According to r²SCAN, LaPtZn2Ge in Imm2 has a volume of the conventional unit cell of 193.0 Å³ and a number of formula units Z of 2.
According to HSE06+D3, TiBr2 in C2/m has a volume of the conventional unit cell of 282.3 Å³ and a number of atoms in the cell of 12.
According to r2SCAN+U, FeVO4 in C2/m has a volume of the conventional unit cell of 279.8 Å³ and a number of formula units Z of 4.
At the PBEsol level, Li2ReO3 in R-3c (remark: not the ground state) shows a volume of the conventional unit cell (hexagonal axes) of 311.7 Å³ and a number of atoms in the cell of 36.
According to MS1, In2Al2PSbAs2 in Pm has a volume of the conventional unit cell of 212.5 Å³, a number of formula units Z of 1 and a volume per atom of 26.57 Å³.
According to r²SCAN, Nb4Al4Si4C11 in R-3m has a volume of the conventional unit cell (hexagonal axes, 69 atoms) of 757.6 Å³.
At the HSE06 level, Hg3STe2 in Imm2 shows a volume of the conventional unit cell (Z = 2) of 383.7 Å³ and a volume per atom of 31.98 Å³.
At the MS2 level, KYbSiS4 in P2_1 shows a volume of the conventional unit cell of 345.1 Å³ and a number of formula units Z of 2.
At the PBEsol level, BaLaAlO4 in Imma shows a volume of the conventional unit cell of 435.8 Å³ and a number of formula units Z of 4.
According to SevenNet-l3i5 (machine-learned potential), PdRh3Ni4As2P2 in Amm2 has a volume of the conventional unit cell (24 atoms) of 310.8 Å³.
At the PET-OMat-S (machine-learned potential) level, IrPtGeSi in P2_1/m shows a volume of the conventional unit cell of 125.5 Å³, a number of formula units Z of 2 and a volume per atom of 15.69 Å³.
According to r²SCAN, NaCd2AlTe4 in I-42m has a volume of the conventional unit cell of 555.5 Å³ and a number of formula units Z of 2.
According to r²SCAN, TiO2 in Pbcn has a volume of the conventional unit cell of 247.2 Å³ and a number of formula units Z of 8.
At the BLYP level, Ru2PtCuAl2 in Cmmm shows a volume of the conventional unit cell (12 atoms) of 172.1 Å³.
According to PET-OMat-S (machine-learned potential), YLu3Ni4Sb4 in P-43m has a volume of the conventional unit cell (Z = 1) of 247.7 Å³.
According to SevenNet-0 (machine-learned potential), PtPdFe2 in C2/m has a volume of the conventional unit cell (8 atoms) of 111.1 Å³.
According to MACE-MPA-0 (machine-learned potential), V2Pd3 in Cmcm has a volume of the conventional unit cell (20 atoms) of 291.6 Å³.
At the PBE level, SnF3 in Imma shows a volume of the conventional unit cell of 869.1 Å³ and a number of formula units Z of 8.
At the r²SCAN level, MnRh2SeO8 in P2/m shows a volume of the conventional unit cell (12 atoms) of 121.1 Å³ and a volume per atom of 10.09 Å³.
According to r²SCAN, V2Mo2C3 in C2/m has a volume of the conventional unit cell of 148.0 Å³, a number of formula units Z of 2 and a volume per atom of 10.57 Å³.
According to MACE-MPA-0 (machine-learned potential), Mg3ZnSeTe3 in Cm has a volume of the conventional unit cell of 503.2 Å³ and a number of atoms in the cell of 16.
At the r²SCAN level, CdZnS2 in R3m shows a volume of the conventional unit cell (hexagonal axes, 24 atoms) of 536.9 Å³ and a volume per atom of 22.37 Å³.
At the r2SCAN+rVV10 level, HgZn2O3 in Pc shows a volume of the conventional unit cell (48 atoms) of 627.8 Å³ and a volume per atom of 13.08 Å³.
At the r²SCAN level, Tl2SnCl6 in Fm-3m shows a volume of the conventional unit cell of 1006 Å³ and a number of formula units Z of 4.
According to PBEsol+D3(BJ)-ATM, Ba3CaTe4 in Cmmm has a volume of the conventional unit cell of 600.8 Å³ and a number of formula units Z of 2.
At the PBEsol level, NaSbO2 in C2/c shows a volume of the conventional unit cell (16 atoms) of 242.5 Å³.
At the r²SCAN level, V2O5 in I4/mmm shows a volume of the conventional unit cell of 212.3 Å³ and a number of formula units Z of 2.
At the SevenNet-l3i5 (machine-learned potential) level, Sn4HfGe3 in P3m1 shows a volume of the conventional unit cell (Z = 1) of 239.4 Å³ and a volume per atom of 29.93 Å³.
At the r2SCANh level, Pt35GeS36 in Pmm2 shows a volume of the conventional unit cell (Z = 1) of 1341 Å³.
At the r²SCAN level, PbPd2TiO5 in Pmma shows a volume of the conventional unit cell of 231.3 Å³, a number of atoms in the cell of 18 and a volume per atom of 12.85 Å³.
At the r2SCAN+U+rVV10 level, MgCoCl4 in P2/m shows a volume of the conventional unit cell of 128.6 Å³, a number of formula units Z of 1 and a volume per atom of 21.44 Å³.
At the PBE level, GdMgPd in P-62m shows a volume of the conventional unit cell (Z = 3) of 201.5 Å³.